r²SCAN with HSE06 band edges run on ferroelectric orthorhombic HfO2, interstitial lithium atom, at the defect's most favorable μ limit (remark: further charges may be stable) finished: defect formation energy at the valence band maximum (q = +1) = -2.78 eV, defect formation energy at the valence band maximum (q = 0) = 2.42 eV
r²SCAN+U run on triclinic UK2BrCl6 [P1, triclinic] finished: absolute value of the spin moment μ_S at the U site (SOC included) = 1.03 μB, total spin moment (SOC included) = 0.93 μB per formula unit
r²SCAN+rVV10 run on tetragonal SnBaSb [P4/nmm, tetragonal] finished: absorption cross section per particle volume (C_abs/V) for a small sphere immersed in water, 400 to 700 nm = 21 μm²/μm³, absorption cross section per particle volume (C_abs/V) for a small sphere immersed in water, 700 to 1350 nm = 9.1 μm²/μm³
optPBE-vdW run on monoclinic OsK2Br6 [C2/m, monoclinic], (110) surface plane, film thickness 11.7 Å finished: calculated E_g = 0.0 eV
r²SCAN+rVV10 run on C2/m As2Te3(201) on I-42d CuInSe2(110) finished: work of separation = 0.291 J m-2, minimum interfacial distance = 2.89 Å, interface dipole = -0.702 eV
r²SCAN+rVV10 run on monoclinic SnSr2GeN [P21/m, monoclinic] finished: elastic modulus c46 = 5.0 GPa
r²SCAN+SOC run on orthorhombic Rh2NbYSb2 [Pmn21, orthorhombic], free carriers (electrons) (remark: The undoped crystal's own electrons and holes change the coefficient by 10 μV/K or more up to 10¹⁸ per cm³ at 600 K and up to 10¹⁹ at 900 K, and the second set's often at heavier doping and lower temperature too. Those values hang on the gap, and on giving electrons and holes the same relaxation time. HSE06 gives these bands a gap of 1.07 eV) finished: Seebeck coefficient α for a doping density of 1e+18/cm³ at 900 K = -156 uV/K, Seebeck coefficient α for a doping density of 1e+19/cm³ at 900 K = -438 uV/K, Seebeck coefficient α for a doping density of 1e+20/cm³ at 900 K = -295 uV/K, Seebeck coefficient α for a doping density of 1e+21/cm³ at 900 K = -125 uV/K
r²SCAN+U+rVV10 run on trigonal Sn2MnF6 [P-3m1, trigonal] finished: volume = 15 Å³ per atom
DFT-r2SCAN run on tetragonal SnZrAg2 [P4/mmm, tetragonal] finished: absorption cross section per particle volume (C_abs/V) for a small sphere immersed in water, 400 to 700 nm = 13 μm²/μm³, absorption cross section per particle volume (C_abs/V) for a small sphere immersed in water, 700 to 1350 nm = 7.6 μm²/μm³
DFT-r2SCAN run on monoclinic MgI2O6 [P21, monoclinic], T = 600 K finished: frequency at 50% cumulative lattice thermal conductivity = 43 cm^-1, frequency at 90% cumulative lattice thermal conductivity = 120 cm^-1
DFT-r2SCAN run on monoclinic VTi3O8 [Pm, monoclinic] finished: largest single-site spin moment (m_max) = 0.942 μB
DFT-PBEsol run on hexagonal Pd5Mn [P-62m, hexagonal], +2.25% shear deformation between [1-100] and [11-20] (remark: not the ground state; doubtful: the differences between the cells may be largely numerical noise or rounding; without LO-TO splitting) finished: maximum zone-center phonon frequency (no LO-TO splitting) = 226 cm^-1
DFT-r2SCAN run on triclinic CaPaP2O8 [P-1, triclinic] finished: energy offset ΔE to the next same-spin valence band = 0.00 eV
DFT-HSE06 run on Mo2WSi6 [C222] finished: electron band mass = 0.38 mₑ
r²SCAN+SOC run on ABW-type AlCsSiO4 finished: spin-orbit-induced spin splitting in the valence band = 0.00 meV, conduction-band spin splitting Δ_c = 0.00 meV
r²SCAN with HSE06 band edges run on tetragonal ScGeSbO6 [P42nm, tetragonal], nitrogen incorporated on the oxygen sublattice, Wyck. 4c, x/a = 0.18, y/b = 0.18, z/c = 0.49 finished: ZPL (h⁺ capture at q = -1) = 2.15 eV, relaxation energy E_rel (hole capture, initial charge -1) = 0.95 eV, mean phonon energy of the q → q + 1 hole-capture transition with q = -1 = 61 meV, lower bound on the electron–phonon coupling strength (Huang–Rhys S) for hole capture at defect charge -1 = 15.6, classical barrier for nonradiative hole capture in charge state -1 = 0.38 eV, emission peak energy for radiative hole capture in charge state -1 = 1.20 eV
DFT-r2SCAN run on tetragonal SnZn2Rh4Ni [P4/mmm, tetragonal] finished: absolute value of the spin moment μ_S at the Ni site (SOC included) = 1.20 μB, absolute value of the spin moment μ_S at the Rh site (SOC included) = 0.34 μB, total spin moment (SOC included) = 2.37 μB per formula unit
r²SCAN+SOC run on tetragonal CdHg4TeSe4 [I-4m2, tetragonal] (remark: The undoped crystal's own electrons and holes change the coefficient by 10 μV/K or more up to 10¹⁹ per cm³ at 300 K, up to 10²⁰ at 600 K and up to 10²⁰ at 900 K, and the second set's often at heavier doping and lower temperature too. Those values, of which some even have their sign reversed, hang on the gap, and on giving electrons and holes the same relaxation time. r2SCAN can close a real gap) finished: Seebeck coefficient S of the undoped material at 300 K = -70 uV/K, Seebeck coefficient S of the undoped material at 600 K = -68 uV/K, Seebeck coefficient S of the undoped material at 900 K = -63 uV/K
r²SCAN+rVV10 run on Pt2Si(101) [I4/mmm]/HfO2(100) [P42/nmc] finished: minimum interfacial distance = 2.32 Å, interface dipole = 0.943 eV
r²SCAN+rVV10 with HSE06 band edges run on AgCuZnSiTe4 [I-4], Zn vacancy, in the growth that favours it most (remark: further charges may be stable) finished: defect formation energy at the valence band maximum (q = -1) = 1.02 eV, defect formation energy at the valence band maximum (q = -2) = 1.17 eV
DFT-r2SCAN run on high-pressure clinoenstatite (MgSiO3) finished: calculated smallest direct gap = 5.71 eV; vs experiment: MgSiO3 (enstatite, Pbca): band gap = 8.8 eV (300 K, normal-incidence specular reflectance)
DFT-r2SCAN run on monoclinic In2AuBa2 [C2/m, monoclinic] finished: E_form = -0.6 eV per atom
DFT-r2SCAN run on hexagonal NiTiP [P-62m, hexagonal] finished: absorption cross section per particle volume (C_abs/V) for a small sphere immersed in water, 400 to 700 nm = 11 μm²/μm³, absorption cross section per particle volume (C_abs/V) for a small sphere immersed in water, 700 to 1350 nm = 5.2 μm²/μm³
vdW-DF-cx run on NiGe2 [C2/m] (remark: doubtful: it includes the strain energy of another functional's geometry) finished: E_form = -0.1 eV per atom
DFT-r2SCAN run on orthorhombic GaMg2PN4 [Pmn21, orthorhombic], (010) surface plane, outermost layer 2 Mg, subsurface 2 N, from the bulk band edges finished: surface ionisation energy = 4.5 eV
r²SCAN+U run on BiFeO3 [P4mm] finished: density ρ = 7.83 g/cm³, decomposition energy (negative if stable) = 19 meV per atom; vs experiment: BiFeO3 (rhombohedral R3c): density = 8.33 g/cm³ (powder, X-ray density, XRD Rietveld)
DFT-r2SCAN run on tetragonal Au5HfSc4 [P4/mmm, tetragonal] finished: total DOS at the Fermi energy calculated with SOC = 0.67 per eV per atom
DFT-r2SCAN run on monoclinic Cd2Cu2Ba2S5 [C2/m, monoclinic] finished: elastic modulus c46 = 1.7 GPa
r²SCAN+SOC run on monoclinic AuKCl4 [P21/c, monoclinic], hole-type charge carriers (remark: The undoped crystal's own electrons and holes change the coefficient by 10 μV/K or more up to 10¹⁸ per cm³ at 900 K, and the second set's often at heavier doping and lower temperature too. Those values hang on the gap, and on giving electrons and holes the same relaxation time. r2SCAN usually makes a gap too narrow. HSE06 gives these bands a gap of 2.59 eV; The holes are so heavy that they may hop rather than move in bands, which the calculation assumes) finished: Seebeck coefficient α for a doping density of 1e+18/cm³ at 900 K = 763 uV/K, Seebeck coefficient α for a doping density of 1e+19/cm³ at 900 K = 575 uV/K, Seebeck coefficient α for a doping density of 1e+20/cm³ at 900 K = 377 uV/K, Seebeck coefficient α for a doping density of 1e+21/cm³ at 900 K = 181 uV/K
DFT-r2SCAN run on monoclinic VTi2O5 [C2/c, monoclinic] finished: modulus of rigidity (G) = 88 GPa, Young's modulus of elasticity = 230 GPa
DFT-r2SCAN run on cubic Zn4As2P [Fd-3m, cubic] finished: number of electrons in occupied 3d states per Zn atom = 10, Zn 3d-band center vs. E_F (occupied states) = -7.28 eV, number of electrons in occupied 4s states per As atom = 1.8, As 4s-band center vs. E_F (occupied states) = -10.95 eV, number of electrons in occupied 4p states per As atom = 4.5, As 4p-band center vs. E_F (occupied states) = -2.91 eV
DFT-r2SCAN run on tetragonal Pt4Pd3Ti [I4/mmm, tetragonal] finished: interband ε_2 at 3 eV = 17, interband ε_2 at 5 eV = 4.9